{"formula": "cubic InCu2Ag", "sg": "F-43m", "xc": "PBEsol", "cell volume V (16 atoms) [Å³]": 242.2}
{"formula": "monoclinic Fe2Rb4Cs2O5", "sg": "C2/m", "xc": "PBE+U", "cell volume V [Å³]": 635.2, "number of formula units Z": 2, "volume per atom [Å³]": 24.43}
{"formula": "orthorhombic MgGeSb2", "sg": "Pna21", "xc": "PBEsol", "cell volume V (Z = 4) [Å³]": 499.7}
{"formula": "NaK2AlF6", "sg": "Fm-3m", "xc": "PET-MAD-S 1.6+D3(BJ) (machine-learned potential)", "cell volume V (Z = 4) [Å³]": 519.1}
{"formula": "rhombohedral TiSnC2", "sg": "R-3m", "xc": "revPBE", "cell volume V (hexagonal axes) [Å³]": 145.3, "number of formula units Z": 3, "volume per atom [Å³]": 12.11}
{"formula": "orthorhombic ordered Al0.5In0.5P0.25As0.25Sb0.5", "sg": "Fmm2", "xc": "PBEsol", "cell volume V (32 atoms) [Å³]": 885.2}
{"formula": "orthorhombic Ca2BaO3", "sg": "Immm", "xc": "HSE06", "cell volume V [Å³]": 202.7, "number of atoms in the cell": 12}
{"formula": "tetragonal Cu2NbHfSi4", "sg": "P4mm", "xc": "HSE06", "cell volume V (Z = 1) [Å³]": 116.2}